Computed values

BeSeO₄ (I4̄) by DFT (PBEsol) -> unit cell volume (12 atoms) 157.1 Å³
Zn4Hf4Bi3Sb (I4mm) by PET-OMAD-S (machine-learned potential) -> unit cell volume (24 atoms) 515.2 Å³
MgIrP2 (R3m) by DFT (PBE) -> unit cell volume (hexagonal axes) 251.7 Å³, number of atoms in the cell 12, volume per atom 20.97 Å³
SrCa₆Zn₂ (C2/m) by DFT (r2SCAN) -> volume of the unit cell (18 atoms) 645.3 Å³
NiAgCu₅ (R3m) by EAM (force field) -> unit-cell volume (hexagonal axes) 266.8 Å³, number of formula units Z 3, volume per atom 12.70 Å³
CuInSiS₄ (I4̄) by DFT-LDA -> volume of the conventional unit cell (Z = 2) 285.7 Å³, volume per atom 20.41 Å³
RbBeP (P6₃/mmc) by hybrid DFT (HSE06) -> volume of the conventional unit cell (6 atoms) 134.0 Å³
C14 CaMg₂ by PET-OMat-S (machine-learned potential) -> unit cell volume 338.6 Å³, number of formula units Z 4
PbMg(TeO₃)₂ (P3̄m1) by DFT (r2SCAN) -> unit cell volume 191.3 Å³, number of formula units Z 1
In₃PAs₂ (Imm2) by DFT (PBEsol) -> conventional cell volume (Z = 2) 327.2 Å³
CaRh2O4 (Pnma) by DFT (r2SCAN) -> conventional cell volume (Z = 4) 303.2 Å³
chalcopyrite CdSnAs₂ (I4̄2d) by PET-OMat-S (machine-learned potential) -> unit cell volume 473.6 Å³, number of atoms in the cell 16